1. Pt3Ag (R-3m): PBEsol cell volume V (hexagonal axes) 183.2 Å³, number of formula units Z 3
2. Zr5Sb3N (P63/mcm): r2SCAN unit-cell volume (Z = 2) 354.6 Å³
3. NiNa₂H₄ (I4/mmm, no. 139): PBEsol unit cell volume (14 atoms) 134.7 Å³
4. Co₂Y₃B₂N₃ (I4/mmm, no. 139): r2SCAN cell volume 238.0 Å³, number of atoms in the cell 20, volume per atom 11.90 Å³
5. RuCoMnV (F-43m, no. 216): r2SCAN unit cell volume (16 atoms) 204.2 Å³
6. Na2AgAuF8 (Fmmm): MS0 cell volume V 649.8 Å³, number of atoms in the cell 48
7. NiCr₂Sb₃ (R32, no. 155): r2SCAN cell volume V (hexagonal axes) 708.1 Å³, number of atoms in the cell 36, volume per atom 19.67 Å³
8. Pt₃Ti (Pmmn, no. 59): PBEsol volume of the unit cell (8 atoms) 118.4 Å³, volume per atom 14.80 Å³